Simulation summary

* MnCo2Pb in Fm-3m: DFT (LDA) net moment per formula unit 5.05 μB
* MnAu<sub>2</sub>Al in Fm-3m: DFT-PBE net moment per formula unit 3.90 μB
* MgCd in R-3m: DFT-r2SCAN net moment per formula unit 0.00 μB
* Ba<sub>3</sub>Ru<sub>4</sub>As<sub>4</sub> in I-43m: DFT-PBE net moment per formula unit 0.00 μB
* CaB<sub>2</sub>VO<sub>6</sub> in P-1: DFT-r2SCAN net moment per formula unit 1.0 μB
* SrSn<sub>4</sub>O<sub>9</sub> in P321: DFT-r2SCAN net moment per formula unit 0.00 μB
* LaCuPb in P6<sub>3</sub>mc: DFT-r2SCAN net moment per formula unit 0.00 μB
* Cs<sub>3</sub>Ag in P-6m2: DFT-r2SCAN net moment per formula unit 0.00 μB
* Pb<sub>2</sub>O<sub>3</sub> in R-3c: DFT-r2SCAN net moment per formula unit 0.00 μB
* LiAg<sub>3</sub>Cu<sub>4</sub>Al<sub>8</sub>Te<sub>16</sub> in I-4: HSEsol net moment per formula unit 0.00 μB
* HfMn<sub>2</sub> in P6<sub>3</sub>/mmc: DFT-r2SCAN net moment per formula unit 0.00 μB
* Cs<sub>3</sub>Y<sub>2</sub>I<sub>9</sub> in P-3m1: DFT-r2SCAN net moment per formula unit 0.00 μB
* LiCoP<sub>2</sub>O<sub>7</sub> in P2<sub>1</sub>: r2SCAN+U net moment per formula unit 0.00 μB
* Au2Ga in Cmc21: DFT-PBEsol net moment per formula unit 0.00 μB
* TlMn<sub>3</sub>O<sub>6</sub> in Cm: r2SCAN+U net moment per formula unit 0.00 μB
* RbLaMn<sub>4</sub>As<sub>4</sub> in C2/m: WC net moment per formula unit 0.00 μB
* NiPt<sub>2</sub> in Pnma: DFT-r2SCAN net moment per formula unit 1.63 μB
* YCr<sub>2</sub>SiP in I4mm: DFT-HSE06 (remark: not the ground state) net moment per formula unit 6.65 μB
* RbF3 in R-3m: r2SCAN+rVV10 net moment per formula unit 0.00 μB
* Mo<sub>2</sub>O<sub>3</sub> in R-3c: r2SCAN+U net moment per formula unit 0.00 μB
* YCu<sub>11</sub>Al in C2/m: DFT-r2SCAN net moment per formula unit 0.00 μB
* hexagonal FeGe: DFT-r2SCAN (remark: other calculations of this phase find no net moment) net moment per formula unit 2.05 μB
* LaNiB in I4<sub>1</sub>/acd: DFT-r2SCAN net moment per formula unit 0.00 μB
* SrFeO<sub>4</sub> in I4<sub>1</sub>/a: r2SCAN+U net moment per formula unit 0.00 μB